First-principles data

1. KRaGdWO6 (space group F-43m), O migration by the interstitial mechanism, charge: -2, path: the easiest that leads in all three directions: r²SCAN on a learned potential's paths migration barrier in all three directions 1.26 eV
2. Ti3RuO8 (space group Immm), O migration by the vacancy mechanism, path: the easiest that leads in all three directions: r²SCAN on a learned potential's paths migration barrier in all three directions 1.20 eV